First-principles data

Cu1 Fe1 O3 [#148], gap: HSE06, wavelength: 589, thickness: 500 / r2SCAN+U with independent particles and HSE06's gap, where absorption reaches 1 per μm (remark: by direct transitions alone, 0.09 eV above the indirect gap) / E(α = 1 μm⁻¹): 1.82 eV